compound; space group; functional; total magnetic moment [μB/formula unit]
ThTi₂N₄; R3̄m; DFT (r2SCAN); 0.00
RuNF₂; P1̄; r²SCAN+rVV10; 0.00